DFT results

## Mg2YLa [#225]
DFT-r2SCAN results
C11: 52.3 GPa
C12: 30.9 GPa
C44: 37.3 GPa

## PtFe4W(111) [#216], Pt termination above Fe and, on the other side, 3 Fe termination above W
DFT-r2SCAN results
avg. surface energy γs: 2.51 J/m^2
mean direction-averaged surface stress (tensile positive): 2.0 N/m

## Au3Pd2Ca8 [#65]
DFT-r2SCAN results
real part of the dielectric function at 633 nm: -11
optical dielectric constant (imaginary part, 633 nm): 8.0

## Y2Mn2Si2C [C2/m]
DFT-r2SCAN results
magnetic moment per atom: 0.00 μB/atom

## Mn3SnC [Pm-3m]
DFT-r2SCAN results
B0: 94 GPa

## GaNiNd [#62]
DFT-r2SCAN results
color coordinate L*: 78
a* (CIELAB colour): -2
CIELAB yellow-blue coordinate b*: 3
chroma in the CIE L*a*b* colour space: 4

## orthorhombic ScGe2(021)/cubic YPd3(110) junction
r2SCAN+rVV10 results
separation work: 3.24 J/m^2
minimum distance across the interface d_min: 2.39 Å
contact potential difference V_CPD: 0.20 eV

## CdS1−xSex (x = 0.364) [#186], statistically disordered mixed crystal
DFT-HSE06 results
calculated band gap with SOC: 1.89 eV
calculated bowing parameter b of the energy gap: 0.22 eV
bowing parameter b (with SOC): 0.31 eV

## Mo6AgSe4S4 [#1]
DFT-r2SCAN results
shortest Mo–S bond length: 2.41 Å
shortest Mo–Se bond length: 2.51 Å
shortest Ag–Se bond length: 2.59 Å

## Y3Fe6Co2Ni [R-3m]
DFT-r2SCAN results
occupation n_4d per Y atom: 2.4
occupied Y 4d band center relative to the Fermi level: -2.29 eV
occupation n_3d per Fe atom: 6.7
occupied Fe 3d band center relative to the Fermi level: -2.79 eV
occupation n_3d per Co atom: 7.8
occupied Co 3d band center relative to the Fermi level: -2.76 eV

## a-Al25Hf12.5O62.5, aluminum-site chromium, mean over sites
DFT-HSE06 results
remark: this method failed its lab check; a learned potential made the glass
effective Hubbard U in charge state +1: 1.13 eV
effective Hubbard U in charge state 0: 1.83 eV

## zinc ultraphosphate [#14]
DFT-r2SCAN results
bulk modulus B: 41.5 GPa